Computed values

formula & space group & functional & remark & result \\
\hline
Sb$_3$Se$_2$ & R$\bar{3}$m & HSE06 & - & unit cell volume (hexagonal axes, 15 atoms) 417.6 Å³; volume per atom 27.84 Å³ \\
ferrous molybdate & I$\bar{4}$m2 & r2SCAN+U & - & unit cell volume (Z = 2) 317.4 Å³ \\
KO3Cl phase II & R3m & PBEsol & - & unit cell volume (hexagonal axes) 247.6 Å³; number of atoms in the cell 15; volume per atom 16.51 Å³ \\
rubidium metaborate & R$\bar{3}$c & HSE06+D3 & - & unit cell volume (hexagonal axes, Z = 18) 1123 Å³ \\
HgCuAgSiSe$_4$ & I$\bar{4}$ & r2SCAN & - & unit cell volume 385.0 Å³; number of formula units Z 2 \\
L12 Ir$_3$Ta & - & PET-OMAD-S (machine-learned potential) & - & unit cell volume (4 atoms) 58.51 Å³ \\
NiCoFeTi & P4mm & SevenNet-0 (machine-learned potential) & - & unit cell volume (Z = 1) 49.08 Å³ \\
Pb$_2$AuPtLa & P4/nmm & r2SCAN & - & unit cell volume 253.6 Å³; number of formula units Z 2 \\
ZnCd$_6$Se$_7$ & R3m & PET-OMat-S (machine-learned potential) & - & unit cell volume (hexagonal axes) 1218 Å³; number of atoms in the cell 42 \\
Sc2Al5Si & P4/mmm & PBEsol & - & unit cell volume (Z = 1) 131.8 Å³; volume per atom 16.47 Å³ \\
WInO$_3$ & P2$_1$/c & r2SCAN & - & unit cell volume (60 atoms) 915.6 Å³ \\
SnHfYN$_3$ & C2/m & r2SCAN+rVV10 & - & unit cell volume (48 atoms) 802.1 Å³ \\
MoTaC$_2$ & R$\bar{3}$m & PET-MAD-S 1.6 (machine-learned potential) & - & unit cell volume (hexagonal axes, Z = 3) 128.7 Å³ \\
Zn2ZrGeN4 & P-3m1 & r2SCAN & - & unit cell volume (Z = 1) 91.36 Å³ \\
ordered Sn$_{0.75}$Ge$_{0.25}$O$_2$ & R$\bar{3}$ & PET-OMat-S (machine-learned potential) & - & unit cell volume (hexagonal axes, 36 atoms) 392.1 Å³; volume per atom 10.89 Å³ \\
MoWO$_6$ & Pmm2 & PBEsol & - & unit cell volume 111.5 Å³; number of formula units Z 1 \\
MgPbSSe & Pmm2 & PBE & - & unit cell volume (4 atoms) 106.1 Å³ \\
ordered Ba$_{0.5}$Ca$_{0.5}$O & P4/mmm & r2SCAN & - & unit cell volume (4 atoms) 72.16 Å³ \\
PbSrTeO$_6$ & P312 & PET-OMat-S (machine-learned potential) & - & unit cell volume (9 atoms) 142.7 Å³ \\
AlLiCa & P$\bar{6}$2m & r2SCAN & - & unit cell volume 230.3 Å³; number of formula units Z 3 \\
BaZrS3 & R-3c & vdW-DF-C09 & - & unit cell volume (hexagonal axes, Z = 6) 736.9 Å³ \\
ordered SnS$_{0.5}$Se$_{0.5}$Te & P3m1 & r2SCAN+rVV10 & doubtful: it relaxed to a cell whose proportions differ from the given one's by over 8% & unit cell volume (6 atoms) 168.2 Å³ \\
Ru$_4$TaTi$_3$ & P4/mmm & PBEsol & - & unit cell volume 115.7 Å³; number of atoms in the cell 8 \\
D022 tantalum trialuminide & - & PBEsol & - & unit cell volume (8 atoms) 124.8 Å³ \\